1. olivine-type NaTmGeO₄, at 600 K: DFT (r2SCAN) lattice contribution to the thermal conductivity along a within one grain of size 100 nm 1.8 W/m·K, b-axis lattice thermal conductivity of a single 100 nm grain 2.6 W/m·K, c-axis κ_ph within one 100 nm crystallite 1.9 W/m·K
2. SrAc₂H₄S₂ [I4/mmm, #139], at 300 K: DFT (r2SCAN) lattice contribution to the thermal conductivity along a within one grain of size 100 nm 6.0 W/m·K, b-axis lattice thermal conductivity of a single 100 nm grain 6.0 W/m·K, c-axis κ_ph within one 100 nm crystallite 2.2 W/m·K
3. ZnIn₂SnO₆ [R3, #146], at 600 K: DFT (r2SCAN) lattice contribution to the thermal conductivity along a within one grain of size 100 nm 2.7 W/m·K, b-axis lattice thermal conductivity of a single 100 nm grain 2.7 W/m·K, c-axis κ_ph within one 100 nm crystallite 2.5 W/m·K
4. chromium difluoride [P2₁/c, #14], at 300 K: r2SCAN+U lattice contribution to the thermal conductivity along a within one grain of size 100 nm 3.5 W/m·K, b-axis lattice thermal conductivity of a single 100 nm grain 4.0 W/m·K, c-axis κ_ph within one 100 nm crystallite 7.8 W/m·K
5. Zn₃WN₄ [I4̄2m, #121], at 600 K: DFT (r2SCAN) lattice contribution to the thermal conductivity along a within one grain of size 100 nm 10 W/m·K, b-axis lattice thermal conductivity of a single 100 nm grain 10 W/m·K, c-axis κ_ph within one 100 nm crystallite 9.4 W/m·K
6. brownmillerite C4AF, at 300 K: r2SCAN+U lattice contribution to the thermal conductivity along a within one grain of size 100 nm 2.0 W/m·K, b-axis lattice thermal conductivity of a single 100 nm grain 2.4 W/m·K, c-axis κ_ph within one 100 nm crystallite 3.0 W/m·K
7. ZnAu₂O₄ [I4₁/amd, #141], at 300 K: DFT (r2SCAN) lattice contribution to the thermal conductivity along a within one grain of size 100 nm 9.4 W/m·K, b-axis lattice thermal conductivity of a single 100 nm grain 9.4 W/m·K, c-axis κ_ph within one 100 nm crystallite 1.2 W/m·K
8. Mg3Fe2O7 [Cmc21], at 300 K: r2SCAN+U lattice contribution to the thermal conductivity along a within one grain of size 100 nm 2.8 W/m·K, b-axis lattice thermal conductivity of a single 100 nm grain 3.2 W/m·K, c-axis κ_ph within one 100 nm crystallite 3.1 W/m·K
9. YbBr2 [Pbcn], at 300 K: r2SCAN+rVV10 lattice contribution to the thermal conductivity along a within one grain of size 100 nm 0.63 W/m·K, b-axis lattice thermal conductivity of a single 100 nm grain 0.66 W/m·K, c-axis κ_ph within one 100 nm crystallite 0.69 W/m·K
10. CdInPSe [R3m], at 600 K: r2SCAN+rVV10 lattice contribution to the thermal conductivity along a within one grain of size 100 nm 2.6 W/m·K, b-axis lattice thermal conductivity of a single 100 nm grain 2.6 W/m·K, c-axis κ_ph within one 100 nm crystallite 1.9 W/m·K
11. LiBeAs [P4/nmm], at 300 K: DFT (r2SCAN) lattice contribution to the thermal conductivity along a within one grain of size 100 nm 7.5 W/m·K, b-axis lattice thermal conductivity of a single 100 nm grain 7.5 W/m·K, c-axis κ_ph within one 100 nm crystallite 2.5 W/m·K
12. CaTiF₅ [C2/c, #15], at 300 K: r2SCAN+U lattice contribution to the thermal conductivity along a within one grain of size 100 nm 2.6 W/m·K, b-axis lattice thermal conductivity of a single 100 nm grain 1.6 W/m·K, c-axis κ_ph within one 100 nm crystallite 2.1 W/m·K
13. CeCdAsO [P4/nmm], at 300 K: DFT (r2SCAN) lattice contribution to the thermal conductivity along a within one grain of size 100 nm 2.3 W/m·K, b-axis lattice thermal conductivity of a single 100 nm grain 2.3 W/m·K, c-axis κ_ph within one 100 nm crystallite 0.81 W/m·K
14. AgZn₂AlS₄ [I4̄2m, #121], at 600 K: DFT (r2SCAN) lattice contribution to the thermal conductivity along a within one grain of size 100 nm 1.3 W/m·K, b-axis lattice thermal conductivity of a single 100 nm grain 1.3 W/m·K, c-axis κ_ph within one 100 nm crystallite 1.0 W/m·K
15. FeCrIrO6 [P-31c], at 600 K: r2SCAN+U lattice contribution to the thermal conductivity along a within one grain of size 100 nm 2.5 W/m·K, b-axis lattice thermal conductivity of a single 100 nm grain 2.5 W/m·K, c-axis κ_ph within one 100 nm crystallite 2.6 W/m·K
16. Sr2MgP2 [Cmc21], at 600 K: r2SCAN+rVV10 lattice contribution to the thermal conductivity along a within one grain of size 100 nm 1.9 W/m·K, b-axis lattice thermal conductivity of a single 100 nm grain 1.0 W/m·K, c-axis κ_ph within one 100 nm crystallite 1.3 W/m·K
17. CdAl4O7 [C2/c], at 600 K: DFT (r2SCAN) lattice contribution to the thermal conductivity along a within one grain of size 100 nm 3.2 W/m·K, b-axis lattice thermal conductivity of a single 100 nm grain 2.8 W/m·K, c-axis κ_ph within one 100 nm crystallite 4.5 W/m·K
18. cesium tetrachloroplatinate(II) [P4/mmm, #123], at 300 K: r2SCAN+rVV10 lattice contribution to the thermal conductivity along a within one grain of size 100 nm 0.58 W/m·K, b-axis lattice thermal conductivity of a single 100 nm grain 0.58 W/m·K, c-axis κ_ph within one 100 nm crystallite 0.76 W/m·K
19. MgZnTeSe [R3m], at 300 K: r2SCAN+rVV10 lattice contribution to the thermal conductivity along a within one grain of size 100 nm 7.5 W/m·K, b-axis lattice thermal conductivity of a single 100 nm grain 7.5 W/m·K, c-axis κ_ph within one 100 nm crystallite 4.6 W/m·K
20. Ba₂Sr₂Fe₄O₁₁ [Cmmm, #65], at 300 K: r2SCAN+U (remark: metallic, and in good metals electrons carry most of the heat; the lattice part leaves out scattering by electrons, so may be too high) lattice contribution to the thermal conductivity along a within one grain of size 100 nm 2.6 W/m·K, b-axis lattice thermal conductivity of a single 100 nm grain 2.3 W/m·K, c-axis κ_ph within one 100 nm crystallite 3.7 W/m·K
21. 1T-zirconium(IV) sulfide, at 300 K: r2SCAN+rVV10 lattice contribution to the thermal conductivity along a within one grain of size 100 nm 8.7 W/m·K, b-axis lattice thermal conductivity of a single 100 nm grain 8.7 W/m·K, c-axis κ_ph within one 100 nm crystallite 1.5 W/m·K
22. vanadyl trifluoride [Pc, #7], at 300 K: r2SCAN+rVV10 lattice contribution to the thermal conductivity along a within one grain of size 100 nm 1.1 W/m·K, b-axis lattice thermal conductivity of a single 100 nm grain 1.5 W/m·K, c-axis κ_ph within one 100 nm crystallite 2.1 W/m·K
23. BiIn₂Se₄ [P4/nnc, #126], at 300 K: r2SCAN+rVV10 lattice contribution to the thermal conductivity along a within one grain of size 100 nm 0.96 W/m·K, b-axis lattice thermal conductivity of a single 100 nm grain 0.96 W/m·K, c-axis κ_ph within one 100 nm crystallite 1.7 W/m·K
24. ordered CdSn₀.₅Si₀.₅As₂ [I4̄2m, #121], at 600 K: r2SCAN+rVV10 lattice contribution to the thermal conductivity along a within one grain of size 100 nm 1.9 W/m·K, b-axis lattice thermal conductivity of a single 100 nm grain 1.9 W/m·K, c-axis κ_ph within one 100 nm crystallite 1.1 W/m·K